DFT results

When muriate of potash is calculated with GW (G0W0@PBE), the calculated minimum direct band gap is 8.054 eV. When it is measured, the band gap is 8.4 eV (rocksalt).
We ran r2SCAN+rVV10 on I₂Mg₉Se₈ (space group No. 115) and found that its density is 3.43 g/cm^3, its energy above the convex hull of competing phases is 33 meV per atom and its cohesive energy per atom is 3.55 eV atom⁻¹.
We ran GW (G0W0@PBE) on rutile tin(IV) oxide (space group No. 136) and found that its calculated bandgap is 2.40 eV. Measurements on it find a band gap of 3.6 eV (tetragonal).
We ran r2SCAN, from the optical spectrum on CaLuPd₂ (space group No. 225) and found that its free-carrier plasma frequency ωp is 6.26 eV.
We ran DFT-r2SCAN on Mo₂Ti (space group No. 139) (remark: doubtful) and found that its ρλ along the c-axis is 15.10 10⁻¹⁶ Ω m².
We ran isotropic Eliashberg theory in PBEsol on MgInBiH (space group P4/nmm) and found that its isotropic Eliashberg Tc is 3.9 K.
When AsGePa (space group No. 129) is calculated with DFT-r2SCAN, the intrinsic resistivity at 300 K is 40.0 μΩ cm.
When BaCuP (space group No. 194) is calculated with r2SCAN+rVV10, the bulk modulus B0 is 66 GPa.